{"compound": "Sr3CoAlO6", "space_group": "R-3c", "method": "PBE+U", "unit cell volume (hexagonal axes) [Å³]": 837.5, "number of atoms in the cell": 66}
{"compound": "SnMoS4", "space_group": "P2/m", "method": "r2SCAN+rVV10", "unit cell volume (6 atoms) [Å³]": 125.2}
{"compound": "Li2Ag2Sn2Sb3As", "space_group": "No. 42", "method": "PET-OMat-S (machine-learned potential)", "unit-cell volume [Å³]": 1087, "number of formula units Z": 4}
{"compound": "rock-salt lanthanum monoselenide", "space_group": "No. 225", "method": "PET-OMAD-S (machine-learned potential)", "unit-cell volume (8 atoms) [Å³]": 218.2, "volume per atom [Å³]": 27.27}
{"compound": "Sb2AsBi9", "space_group": "P1", "method": "r2SCAN+rVV10", "conventional cell volume [Å³]": 406.1, "number of atoms in the cell": 12, "volume per atom [Å³]": 33.84}
{"compound": "BiCl", "space_group": "C2/m", "method": "r2SCAN+D3(BJ)", "unit cell volume (Z = 8) [Å³]": 500.5, "volume per atom [Å³]": 31.28}
{"compound": "TiCu2", "space_group": "No. 63", "method": "EAM (force field)", "remark": "doubtful: it relaxed to a cell whose proportions differ from the given one's by over 8%", "cell volume V (Z = 4) [Å³]": 166.6}
{"compound": "Li4OBr2", "space_group": "No. 139", "method": "revTPSS", "cell volume [Å³]": 202.4, "number of atoms in the cell": 14}
{"compound": "KMo3S3", "space_group": "No. 176", "method": "r2SCAN+rVV10", "unit cell volume (14 atoms) [Å³]": 289.7, "volume per atom [Å³]": 20.69}
{"compound": "Cs2NaIrO6", "space_group": "No. 225", "method": "PBEsol", "cell volume V [Å³]": 637.0, "number of formula units Z": 4}
{"compound": "manganese aluminum", "space_group": "No. 221", "method": "MS1", "remark": "doubtful", "conventional cell volume [Å³]": 27.38, "number of formula units Z": 1}
{"compound": "copper magnesium tin selenide", "space_group": "No. 121", "method": "r2SCAN+rVV10", "volume of the conventional unit cell (Z = 2) [Å³]": 379.0, "volume per atom [Å³]": 23.69}
{"compound": "TlTaF6", "space_group": "No. 206", "method": "r2SCAN", "unit cell volume [Å³]": 1154, "number of atoms in the cell": 64, "volume per atom [Å³]": 18.03}
{"compound": "LuCoSi", "space_group": "No. 62", "method": "r2SCAN", "unit cell volume (Z = 4) [Å³]": 188.4}
{"compound": "Pt2AgS3", "space_group": "P-3m1", "method": "r2SCAN", "volume of the conventional unit cell (12 atoms) [Å³]": 224.8}
{"compound": "Nb16V15O76(AsO4)", "space_group": "No. 8", "method": "r2SCAN", "unit cell volume [Å³]": 3685, "number of atoms in the cell": 224, "volume per atom [Å³]": 16.45}